Calculated properties

r2SCAN+rVV10 gives Tl2SnF2Br4 in #12 a volume of the unit cell of 488.2 Å³, a number of atoms in the cell of 18 and a volume per atom of 27.12 Å³.
SOGGA gives RbVOCl4 in #5 a volume of the unit cell of 347.2 Å³ and a number of formula units Z of 2.
r²SCAN gives Nd4Si4O5N6 in #198 a volume of the unit cell (76 atoms) of 1053 Å³.
r²SCAN predicts that Sr2Cu2CoO2S2 in #139 has a volume of the unit cell (Z = 2) of 280.7 Å³ and a volume per atom of 15.60 Å³.
r²SCAN gives Sr2TiVO6 in #123 a volume of the unit cell (Z = 1) of 116.8 Å³ and a volume per atom of 11.68 Å³.
HSE06 predicts that Ca2Li2HfSe5 in C2/m has a volume of the unit cell of 454.5 Å³ and a number of atoms in the cell of 20.
r²SCAN gives Sc5Pd2H6 in I4/mmm a volume of the unit cell of 304.2 Å³ and a number of formula units Z of 2.
r²SCAN gives K2MgCdAs2 in #115 a volume of the unit cell (6 atoms) of 162.5 Å³.
PET-MAD-S 1.6 (machine-learned potential) predicts that In4GaAs5 in #160 has a volume of the unit cell (hexagonal axes, 30 atoms) of 819.7 Å³.
r²SCAN gives Y4Ge2N in #139 a volume of the unit cell (14 atoms) of 319.5 Å³.
r2SCAN+rVV10 gives HgPt2Se3 in #164 a volume of the unit cell of 251.6 Å³ and a number of atoms in the cell of 12.
GGA-PBEsol gives MgZnSn2O6 in #8 a volume of the unit cell of 242.3 Å³, a number of atoms in the cell of 20 and a volume per atom of 12.12 Å³.
r²SCAN gives NaSn3P3 in #26 a volume of the unit cell (Z = 2) of 378.0 Å³ and a volume per atom of 27.00 Å³.
r2SCAN+D3(BJ) predicts that Au3TaSeTe3 in #160 has a volume of the unit cell (hexagonal axes, Z = 3) of 702.5 Å³ and a volume per atom of 29.27 Å³.
LDA gives Zr4S3Se5 in #156 a volume of the unit cell (12 atoms) of 266.8 Å³ and a volume per atom of 22.23 Å³.
MACE-MPA-0 (machine-learned potential) gives C15 ZrCo2 a volume of the unit cell (Z = 8) of 333.3 Å³.
GGA-PBEsol predicts that Zn2Cd3In3 in #1 has a volume of the unit cell of 170.1 Å³ and a number of formula units Z of 1.
r2SCAN+rVV10+SOC gives PtTeF2 in #11 a volume of the unit cell of 137.8 Å³, a number of formula units Z of 2 and a volume per atom of 17.23 Å³.
GGA-PBEsol gives BeP in #12 a volume of the unit cell (Z = 4) of 116.6 Å³.
LDA gives Sr2HfAlO6 in #225 a volume of the unit cell of 470.3 Å³ and a number of atoms in the cell of 40.
GGA-PBEsol predicts that TiNbO4 in #30 has a volume of the unit cell of 130.9 Å³ and a number of formula units Z of 2.
r²SCAN gives Y2Pt3Si in #14 a volume of the unit cell of 461.5 Å³, a number of formula units Z of 4 and a volume per atom of 19.23 Å³.
GGA-PBEsol predicts that B1 silicon carbide has a volume of the unit cell of 65.77 Å³ and a number of formula units Z of 4.
GGA-PBEsol predicts that HfZr2SiO8 in #25 has a volume of the unit cell of 126.2 Å³ and a number of formula units Z of 1.